DFT results

According to r2SCAN+rVV10, Fr2SiS3 (C2/m) has an energy above hull of 0.0 meV/atom, a density of 4.64 g/cm³ and a formation energy with spin-orbit coupling of -1.308 eV/atom. At the r2SCAN+rVV10 level, C14H10IN (Cc) shows an energy above hull of 243 meV/atom, a cohesive energy of 5.24 eV/atom, a density of 1.86 g/cm³ and a formation energy with spin-orbit coupling of 0.054 eV/atom. According to r2SCAN+rVV10, In₅Se₅Cl (P2₁/m) has an energy above hull of 16 meV/atom, a cohesive energy of 3.29 eV/atom and a density of 5.75 g/cm³. At the r2SCAN+rVV10 level, Ra₅Se₄S (Immm) shows an energy above hull of 4 meV/atom, a cohesive energy of 4.48 eV/atom, a density of 6.35 g/cm³ and a formation energy with spin-orbit coupling of -2.255 eV/atom. At the r2SCAN+rVV10 level, C₁₈H₁₆CdN₁₄O₂ (P1̄) shows an energy above hull of 229 meV/atom, a cohesive energy of 4.96 eV/atom and a density of 1.96 g/cm³. At the r2SCAN+rVV10 level, CeGaBr (P-3m1) shows an energy above hull of 0.0 meV/atom, a cohesive energy of 4.37 eV/atom and a density of 5.65 g/cm³. At the r2SCAN+rVV10 level, CuAl5Te8 (C2) shows an energy above hull of 0.0 meV/atom, a cohesive energy of 3.55 eV/atom, a density of 4.80 g/cm³ and a formation energy with spin-orbit coupling of -0.481 eV/atom. According to r2SCAN, Ba₂CdIrO₆ (Fm3̄m) has an energy above hull of 0.0 meV/atom, a cohesive energy of 4.87 eV/atom, a density of 7.76 g/cm³ and a formation energy with spin-orbit coupling of -1.947 eV/atom. At the r2SCAN level, ZnTaNbO₆ (P2₁2₁2) shows an energy above hull of 0.0 meV/atom, a cohesive energy of 6.38 eV/atom, a density of 7.06 g/cm³ and a formation energy with spin-orbit coupling of -2.720 eV/atom. At the r2SCAN+U level, MnCO3 (P2/c) shows an energy above hull of 35 meV/atom and a density of 3.56 g/cm³. In experiments on MnCO3 (hexagonal, R-3c), the density is 3.7 g/cm³ (298 K). At the r2SCAN level, YCd₄O(BO₃)₃ (Cm) shows an energy above hull of 5 meV/atom, a cohesive energy of 5.32 eV/atom and a density of 5.67 g/cm³. At the r2SCAN level, antifluorite Li₂Se (Fm3̄m) shows an energy above hull of 0.0 meV/atom, a cohesive energy of 3.32 eV/atom and a density of 2.88 g/cm³. Experiment gives it a cohesive energy of 224 kcal/mol (298 K) and a density of 2.83 g/cm³ (fluorite, X-ray).